First-principles data

formula	symmetry	method	formation energy [eV per atom]
Ga7RhCa2	No. 115	r2SCAN meta-GGA	-0.49
MnCu8Ga2	C2/m	r2SCAN meta-GGA	-0.06